DFT results

Compound	Case	Method	Remark	Standard deviation over sites of the vertical level above valence band (charge -1 to -2) [eV]
a-Al₂₅Hf₁₂.₅O₆₂.₅	calcium on the hafnium site	HSE06	this method missed its lab check; a learned potential made the glass	0.27